LaRh2P2 (P4/nmm) by r2SCAN → superconducting energy gap 0.18 meV, relative spread of SC gap values 70 %, London penetration length 73 nm, SC coherence length (ξ) 290 nm, γ (with electron-phonon mass enhancement) 8.7 mJ/(K² mol of formula units), density of states at the Fermi level for both spins 0.50 per eV per atom
Mn2Fe3Ga4 (P-3m1), external pressure of 12 GPa by vdW-DF-cx → mean density of states in a window of roughly ±0.2 eV centred on EF 0.855 states/eV per atom, spin polarisation near the Fermi level -44.82 %, largest local spin magnetic moment μ_spin 2.430 μB